Simulation summary

* rhombohedral Au4Ca3 in No. 148: r2SCAN+rVV10 shear modulus μ 19 GPa, Young's modulus E 52 GPa
* trigonal Co3CuO5 in No. 156: r2SCAN+U shear modulus μ 42 GPa, Young's modulus E 109 GPa
* orthorhombic Al5MgSc2 in No. 38: r2SCAN shear modulus μ 57.2 GPa, Young's modulus E 139 GPa, Poisson's ratio 0.22, volumetric mass density 2.90 g cm⁻³, B 82.2 GPa, elastic anisotropy index Aᵁ 0.18
* Ta2Pd9Zn in P4/mmm: r2SCAN shear modulus μ 88.2 GPa, Young's modulus E 231 GPa, Poisson's ratio 0.31, volumetric mass density 12.8 g cm⁻³, B 201 GPa, elastic anisotropy index Aᵁ 0.38
* monoclinic NaMg3H2P3O12 in No. 15: r2SCAN shear modulus μ 59.5 GPa, Young's modulus E 150 GPa, Poisson's ratio 0.26, volumetric mass density 3.02 g cm⁻³, B 105 GPa, elastic anisotropy index Aᵁ 0.28
* Ba5Sb3O in I4/mcm: r2SCAN+rVV10 shear modulus μ 21.5 GPa, Young's modulus E 52.2 GPa, Poisson's ratio 0.22, volumetric mass density 5.35 g cm⁻³, B 30.7 GPa, elastic anisotropy index Aᵁ 0.30
* La2MnNi4Ge3 in P-4m2: r2SCAN shear modulus μ 42.6 GPa, Young's modulus E 114 GPa, Poisson's ratio 0.34, volumetric mass density 7.63 g cm⁻³, B 115 GPa, elastic anisotropy index Aᵁ 0.56
* Hf4CoRu3 in Pmmm: r2SCAN shear modulus μ 92.8 GPa, Young's modulus E 240 GPa, Poisson's ratio 0.29, volumetric mass density 13.4 g cm⁻³, B 191 GPa, elastic anisotropy index Aᵁ 0.12